r2SCAN meta-GGA gives Mg3Ni20P6 (Fm-3m) a unit cell volume (116 atoms) of 1331 Å³ and a volume per atom of 11.47 Å³.